Calculated properties

We ran DFT (r2SCAN) on Pt2AlGe (Pmc21) and found that its volume of the unit cell (Z = 2) is 127.7 Å³. When Tl3NbSe4 (I-43m, #217) is calculated with DFT (PBEsol), the volume of the conventional unit cell is 472.4 Å³, the number of atoms in the cell is 16 and the volume per atom is 29.52 Å³. We ran DFT (PBEsol) on Mg8In3 (C2/m, #12) and found that its cell volume (22 atoms) is 489.3 Å³ and its volume per atom is 22.24 Å³. When Ti2Mo3Si3 (Ibam) is calculated with DFT (PBEsol), the volume of the conventional unit cell is 456.7 Å³ and the number of formula units Z is 4. When Ra2TeF2 (I4/mmm, #139) is calculated with PET-MAD-S 1.6 (machine-learned potential), the volume of the unit cell is 310.5 Å³, the number of formula units Z is 2 and the volume per atom is 31.05 Å³. We ran DFT (PBE) on HoPt3 (Pm-3m, #221) and found that its unit cell volume is 69.36 Å³ and its number of formula units Z is 1. We ran DFT (PBEsol) on AgCuCdGeSe2S2 (C2, #5) and found that its volume of the conventional unit cell is 357.4 Å³ and its number of formula units Z is 2. When Ta4CN (P-3m1, #164) is calculated with DFT (r2SCAN), the cell volume V is 81.48 Å³ and the number of atoms in the cell is 6.